Simulation summary

GaSi2P (R3m)
functional: DFT-r2SCAN
volume of the unit cell (hexagonal axes): 244.0 Å³
number of atoms in the cell: 12

tetragonal LaSnO (P4/nmm, No. 129)
functional: DFT-HSE06
unit cell volume: 139.8 Å³
number of atoms in the cell: 6
volume per atom: 23.29 Å³

FeGe2 (C2/m)
functional: DFT-r2SCAN
remark: doubtful
cell volume: 174.5 Å³
number of atoms in the cell: 12

tetragonal TiNb$_{9}$ (P4/mmm, No. 123)
functional: GFN1-xTB (tight binding)
unit cell volume (10 atoms): 185.7 Å³

tetragonal Ca$_{3}$MgO$_{4}$ (P4/mmm, No. 123)
functional: DFT-PBEsol
unit cell volume (Z = 1): 101.3 Å³

chalcopyrite AgAlSe$_{2}$ (I-42d, No. 122)
functional: GAM
unit cell volume (16 atoms): 427.4 Å³

tetragonal CsGa$_{2}$Al$_{2}$Sb$_{3}$Te$_{2}$ (P-4m2, No. 115)
functional: r2SCAN+rVV10
cell volume (10 atoms): 317.4 Å³

tetragonal Sc$_{3}$Pt$_{2}$In (P4/mmm, No. 123)
functional: PET-OMat-S (machine-learned potential)
unit cell volume: 117.9 Å³
number of atoms in the cell: 6